Calculated properties

We ran r2SCAN with independent particles and HSE06's gap, at 589 nm on antifluorite Rb₂Te and found that its Δn at 589 nm (for hν < direct Eg) is 0.000 and its refractive index n at 589 nm (below the direct band gap) is 1.98.